Computed values

crystal	symmetry	system	theory	result
PdCu6Au	P-6m2	-	r2SCAN	density of states at the Fermi level with spin-orbit coupling 0.27 per eV per atom
V$_2$HgRbBr$_8$	C2/m	-	r²SCAN+U+rVV10	magnitude of the spin contribution to the mercury magnetic moment in the presence of SOC 0.35 Bohr magnetons; magnitude of the spin contribution to the vanadium magnetic moment in the presence of SOC 1.71 Bohr magnetons
R-3 Ba2BiSbO6(10-14) on F-43m BeSe(110)	-	-	r²SCAN+rVV10	work of separation 1.40 J/m²; minimum interfacial distance 1.53 Å; interface dipole Δ -1.35 eV
AgZn2InTe4	I-42m	Zn on Ag's site, in the growth that favours it most	r²SCAN+rVV10 with HSE06 band edges	energy of formation for net charge +1 with the electron chemical potential at the VBM -0.44 eV; energy of formation for net charge 0 with the electron chemical potential at the VBM 1.08 eV; energy of formation for net charge -1 with the electron chemical potential at the VBM 2.99 eV
RhVNb	Imma	-	r2SCAN	unscreened Drude plasma frequency ħω_p 3.23 eV; smallest eigenvalue of the unscreened plasma frequency tensor 2.65 eV; ħω of the lowest plasmon 10.11 eV; solar energy absorption of an opaque layer 36 %; visible light transmission (VLT) through a 10 nm film 12 %; width of the hyperbolic region 0.00 eV
LiCrVP$_4$O$_{14}$	P1	-	r²SCAN+U	closest P–O contact distance 1.49 Å; closest V–O contact distance 1.85 Å; closest Li–O contact distance 1.93 Å; closest Cr–O contact distance 1.95 Å
C$_4$H$_{11}$GaN$_2$S$_2$	P2$_1$/c	-	HSE06	calculated VBM–CBM gap 4.88 eV
Ta3GaC2	P63/mmc	(10-10) surface, ending in 0.5 Ga (out of TaGa) over Ta (out of TaC), C (out of TaC), TaGa0.5 (out of TaGa) and TaC	r2SCAN	isotropic part of the surface stress tensor (positive for tension) 1.8 N/m
Mg2ScPd3	P4/mmm	-	vdW-DF-cx	near-Fermi-level density of states (DOS, window half-width ≈ 0.2 eV) 0.463 states/eV per atom
Ir$_3$Se$_8$	R-3	-	r2SCAN	Se–Se nearest-neighbor distance 2.46 Å; closest Ir–Se contact distance 2.49 Å
C$_{22}$H$_{12}$S$_4$	P-1	-	r²SCAN+rVV10	average Bader volume of C 10.6 Å³; average Bader volume of H 6.3 Å³; average Bader volume of S 23.4 Å³
PtTi$_4$C$_2$	Cmcm	-	r2SCAN	absorptive part of the interband relative permittivity at 3 eV 16; absorptive part of the interband relative permittivity at 5 eV 9.9